Cu3SiS4 (I-42m) by DFT (r2SCAN) → contrast of the reflectance between polarisations at 555 nm 1 points
ScMgS2 (Fd-3m, #227) by DFT (r2SCAN) → contrast of the reflectance between polarisations at 555 nm 0 points